Crystal	Space group	System	Method	Remark	Result
L12 ScPt3	Pm-3m	(221) surface	r²SCAN	-	surface energy per unit area 2.14 J m-2
HfNb4Mo5	P4/mmm	-	r²SCAN	-	free-carrier plasma energy without interband screening 6.96 eV; smallest principal value of unscreened ħω_p 6.09 eV; ħω of the lowest plasmon 10.90 eV; plasmonic FOM (−Re ε/Im ε) at 633 nm 0.23; absorptance averaged over the solar spectrum in the opaque limit 32 %; daylight transmittance of a 10 nm film 22 %
ZrUS2Se2	Pmn21	-	MACE-MPA-0 (machine-learned potential)	-	formation energy from the elements -1.29 eV/atom
SiC	P3m1	interstitial H, in the growth that favours it most	r2SCAN with HSE06 band edges	-	charge-state +1 formation energy (E_F at the VB maximum) 1.30 eV; charge-state 0 formation energy (E_F at the VB maximum) 3.71 eV; charge-state -1 formation energy (E_F at the VB maximum) 4.86 eV
ZrS3 monolayer on a TaN(100) electrode	-	-	r2SCAN+rVV10	the sheet didn't stay whole	interlayer distance 2.458 angstrom; WF of the contact 3.166 eV; change in vacuum level upon adsorption of the 2D material 1.615 eV
In3Si23	Pm-3n	at 300 K	r²SCAN	-	phonon frequency below which 50% of the heat is carried 208 cm-1; phonon frequency below which 90% of the heat is carried 257 cm-1
CeHf7O16	P1	electrons as charge carriers	HSE06 with spin–orbit coupling	The electrons are so heavy that they may hop rather than move in bands, which the calculation assumes	Seebeck coefficient at room temperature and a carrier concentration of 1e+18 cm⁻³ -808 μV/K; Seebeck coefficient at room temperature and a carrier concentration of 1e+19 cm⁻³ -609 μV/K; Seebeck coefficient at room temperature and a carrier concentration of 1e+20 cm⁻³ -411 μV/K; Seebeck coefficient at room temperature and a carrier concentration of 1e+21 cm⁻³ -210 μV/K
ordered PbSe0.5S0.5	R-3m	-	r2SCAN+rVV10	-	m_e* (∥ ab) 0.18 m₀; electron effective mass along c 0.17 m₀
AgZn2GaO4	I-42m	-	r²SCAN	-	C11 173 GPa; C12 136 GPa; C13 123 GPa; C33 137 GPa; C44 33.6 GPa; C66 53.2 GPa
Ta5W4Rh	P4/mmm	-	r²SCAN	-	ε_2 at 0.5 eV excluding the intraband (Drude) term 101; ε_2 at 0.75 eV excluding the intraband (Drude) term 73; ε_2 at 1 eV excluding the intraband (Drude) term 57; ε_2 at 1.25 eV excluding the intraband (Drude) term 44; ε_2 at 1.5 eV excluding the intraband (Drude) term 29; ε_2 at 2 eV excluding the intraband (Drude) term 20
ordered Hg0.75Zn0.25Te	Amm2	under 4 GPa pressure	SOGGA11	-	computed minimum direct energy gap 0.650 eV
Al3TiN4	Pm-3m	isolated Se solute atom	r²SCAN	it replaces N; with a chemical potential of -2.84 eV for the replaced atom	solution energy relative to the elemental solute 4.25 eV
NaLi2Np3S6	C2/m	-	r²SCAN	-	d_NN(Np–S) 2.78 angstrom; d_NN(Li–S) 2.80 angstrom; d_NN(Na–S) 2.86 angstrom
Mn2NiGe2	Pmc21	-	r²SCAN	-	largest local spin moment inside an integration sphere 3.19 Bohr magnetons; average spin splitting within 1 eV below the valence band maximum 0.048 eV; splitting between spin-up and spin-down bands averaged over the bottom 1 eV of empty states 0.075 eV; maximum spin polarisation of the current 5 %
BaCaCuO3	C2/m	-	r2SCAN+U	-	mean Bader effective charge Q_B of Ba 1.48 e; mean Bader effective charge Q_B of Ca 1.57 e; mean Bader effective charge Q_B of Cu 0.95 e; mean Bader effective charge Q_B of O -1.34 e
Ag4HgGe2S7	Cc	F on the S site, Wyck. 4a, frac. coords. 0.39 0.19 0.61, most defect-favoring growth limit	r2SCAN with HSE06 band edges	-	charge-state +1 formation energy (E_F at the VB maximum) -0.40 eV; charge-state -1 formation energy (E_F at the VB maximum) 2.51 eV